1. LiCdScO<sub>3</sub> [Imm2]: DFT-HSE06 cell volume 137.3 Å³, number of atoms in the cell 12
2. ZrIrCo<sub>4</sub> [F-43m]: DFT (LDA) conventional cell volume 291.0 Å³, number of atoms in the cell 24
3. NaSb [P2<sub>1</sub>/c]: OFR2 volume of the conventional unit cell (16 atoms) 456.3 Å³
4. SnGe<sub>3</sub>Se<sub>3</sub>Te [Pm]: rev-vdW-DF2 volume of the unit cell (8 atoms) 206.1 Å³
5. InSb<sub>3</sub>Se<sub>2</sub>Te<sub>4</sub> [Imm2]: PET-OMat-S (machine-learned potential) unit cell volume 612.5 Å³, number of formula units Z 2
6. CsAgSiTe<sub>3</sub> [P2<sub>1</sub>3]: r2SCAN+rVV10 unit cell volume (72 atoms) 2673 Å³, volume per atom 37.12 Å³
7. Ru<sub>3</sub>PtNiAl<sub>5</sub> [P4mm]: DFT-HSE06 unit cell volume (10 atoms) 130.9 Å³
8. PdSe<sub>2</sub> (palladium diselenide) [P2<sub>1</sub>/c]: optB88-vdW conventional cell volume (Z = 2) 134.4 Å³
9. Na<sub>2</sub>SiTeO<sub>6</sub> [R3]: DFT-r2SCAN cell volume (hexagonal axes, 30 atoms) 341.1 Å³, volume per atom 11.37 Å³
10. CeTe3 [Cmcm]: revPBE (remark: it relaxed far from the starting structure) cell volume V (16 atoms) 635.4 Å³
11. Mg<sub>2</sub>Y<sub>2</sub>Au<sub>2</sub>AgZn [P-4m2]: PET-MAD-S 1.6 (machine-learned potential) unit cell volume (8 atoms) 164.9 Å³
12. N (nitrogen) [P-1]: rev-vdW-DF2 volume of the unit cell (4 atoms) 81.62 Å³